Simulation summary

Ho2Zn17 (R-3m), (01-12) surface, ending in half a plane of Zn over Ho by r²SCAN → γ$_{surf}$ 1.39 J/m²
Ge7V3O20 (Cmmm) by r²SCAN+U → magnetic moment 0.00 Bohr magnetons per atom
triclinic CoVO$_3$ (P-1), T = 600 K by r²SCAN+U → third-order force as a percentage of the second-order force for classical thermal displacements 22, percentage contribution of four-phonon processes to the scattering of heat-carrying phonons 12, percentage of lattice thermal conductivity from wave-like tunnelling 14
hexagonal YAgAl (P-6m2) by r²SCAN → crystallographic density D$_x$ 5.737 g cm⁻³, avg. NN distance r$_{NN}$ 2.828 Å, lattice parameter a 4.618 Å, cell length c 7.013 Å, shortest Ag nearest-neighbor distance 2.674 Å
Ba2LaRuO6 (C2/m) by r²SCAN → E(VB) − E(VB−1) in the spin channel of the valence-band maximum 0.17 eV
AuBe5-type ZrCu$_5$ by r²SCAN (remark: without LO-TO splitting) → highest Γ-point phonon frequency 355 cm⁻¹
rhombohedral BiSiSe$_3$ (R-3), T = 600 K by r²SCAN+rVV10 → lattice thermal conductivity κ$_L$ in the a direction 1.7 W m-1 K-1, κ$_L$ along b 1.7 W m-1 K-1
LiSrB3S6 (Cc), holes by r²SCAN with spin–orbit coupling → thermoelectric power (TEP) at 600 K with doping of 1e+18 per cubic centimetre 715 μV/K, thermoelectric power (TEP) at 600 K with doping of 1e+19 per cubic centimetre 517 μV/K, thermoelectric power (TEP) at 600 K with doping of 1e+20 per cubic centimetre 318 μV/K, thermoelectric power (TEP) at 600 K with doping of 1e+21 per cubic centimetre 119 μV/K
Na4Br3Cl (Pm-3m) by r²SCAN with spin–orbit coupling → valence-band Δ$_{SO}$ 0.45 eV, hole-band spin splitting 0.00 meV, linear-in-k valence-band spin-splitting parameter 0.00 eV Å, conduction-band spin splitting Δ$_c$ 0.00 meV, conduction-band spin-splitting constant α 0.00 eV Å
Ge3Si13 (P1) by r²SCAN → highest linear electro-optical (Pockels) coefficient 0.02 pm/V, largest EO figure of merit n³r 0.78 pm/V, largest electro-optic n³r normalised to the permittivity along the field 0.06 pm/V
orthorhombic Ba$_6$Ag$_5$Zn (Cmmm) by r²SCAN → Ba 5d partial density of states at the Fermi level per eV per Ba atom 1.26, Ag 4d partial density of states at the Fermi level per eV per Ag atom 0.038, Zn 3d partial density of states at the Fermi level per eV per Zn atom 0.007
monoclinic HfZr$_2$S$_3$Te$_3$ (Cm), +2.4% (001) biaxial strain by rev-vdW-DF2 → DOS within ~0.2 eV of E$_F$ 0.178 states/eV per atom, E$_{strain}$ 9.085 meV atom⁻¹, mean in-plane stress (negative in compression) 2.307 GPa
orthorhombic Cs$_2$CoCrS$_4$ (Fddd) by r²SCAN+rVV10 → E$_{form}$ -1.07 eV per atom
AgBS2 (R3c), at 300 K by r²SCAN → lattice thermal conductivity κ$_L$ in the a direction 0.50 W m-1 K-1, κ$_L$ along b 0.50 W m-1 K-1
Ti4N3 (R-3m), (11-20) surface, 5.9 Å film by GGA-PBEsol → calculated band-gap energy 0.00 eV
cubic SnP$_2$H$_8$Br$_6$ (Fm-3m) by r²SCAN+rVV10 shifted to the HSE06 gap → α$_{direct}$ at λ = 589 nm 0.00 per μm, η$_{max}$ of an ideal 0.5 μm thick solar cell (direct transitions only) 7.2 %